DFT results

rVV10 run on antimony telluride [Pnma, orthorhombic] finished: formation energy = -0.1 eV/atom; vs experimental value: Sb2Te3 (rhombohedral, R-3m): formation enthalpy = -56.5 kJ/mol, or -0.117 eV/atom (298 K)
r2SCAN+rVV10 run on Al1 In1 S2 Se4 Si2 [I4/mcm, tetragonal] finished: formation energy = -0.7 eV/atom
rSCAN run on AsSO [I4/mmm] (remark: doubtful: it includes the strain energy of another functional's geometry) finished: formation energy = -0.4 eV/atom
mBEEF run on VPdPt [Fddd] (remark: doubtful: it includes the strain energy of another functional's geometry) finished: formation energy = -0.5 eV/atom
r2SCAN+rVV10 run on CuSnOS [P4/nmm] finished: formation energy = -0.6 eV/atom
optB88-vdW run on tantalum diselenide [R3̄m, rhombohedral] finished: formation energy = -0.8 eV/atom
DFT (r2SCAN) run on Ba3 Eu1 O9 Pa2 [C2, monoclinic] finished: formation energy = -3.5 eV/atom
r2SCAN+D4 run on hafnium tin carbide MAX phase [P6₃/mmc, hexagonal] finished: formation energy = -0.9 eV/atom
DFT (r2SCAN) run on hexagonal yttrium oxysulfide finished: formation energy = -3.5 eV/atom
DFT (r2SCAN) run on Ge2 La1 Rh1 Zn1 [I4̄m2, tetragonal] finished: formation energy = -0.7 eV/atom
MACE-MPA-0+D3(BJ) (machine-learned potential) run on Ba2CdSeO6 [Fm-3m] finished: formation energy = -2.0 eV/atom
DFT (r2SCAN) run on Ag1 In3 Sc6 [P2₁/m, monoclinic] finished: formation energy = -0.4 eV/atom
r2SCAN+rVV10 run on Br6 Ca1 Cs2 Mn1 [P3̄m1, trigonal] finished: formation energy = -2.1 eV/atom
hybrid DFT (HSE06) run on Ca2 Co1 Pt3 [R3̄m, rhombohedral] (remark: not the ground state) finished: formation energy = -0.9 eV/atom
TM run on Cu1 Ho1 Pb1 [P6₃mc, hexagonal] (remark: doubtful: it includes the strain energy of another functional's geometry) finished: formation energy = -0.4 eV/atom
DFT (r2SCAN) run on Ba2 Ga4 Mg1 Zn3 [P4̄m2, tetragonal] finished: formation energy = -0.4 eV/atom
r2SCAN+U+rVV10 run on Cl5 Mn1 Tl2 [Cm, monoclinic] finished: formation energy = -1.2 eV/atom
RPA@r2SCAN run on Nb1 Sb2 Sr1 [R3̄m, rhombohedral] finished: formation energy = -0.5 eV/atom
DFT (r2SCAN) run on K2TiO2Se [C2/c] finished: formation energy = -2.3 eV/atom
OFR2 run on ZrGeTe4 [Cmc21] finished: formation energy = -0.6 eV/atom
DFT (r2SCAN) run on Os4 Re1 Zr5 [P4/mmm, tetragonal], without spin polarization finished: formation energy = -0.6 eV/atom
DFT (LDA) run on Bi2 Ca1 In2 [P6₃/mmc, hexagonal] (remark: doubtful: it includes the strain energy of another functional's geometry) finished: formation energy = -0.3 eV/atom
BEEF-vdW run on CaMgGe [P4/nmm] (remark: doubtful: it includes the strain energy of another functional's geometry) finished: formation energy = -0.5 eV/atom
HSE06+D3(BJ) run on C2 Cu1 N2 S2 [P2₁/c, monoclinic] finished: formation energy = 0.3 eV/atom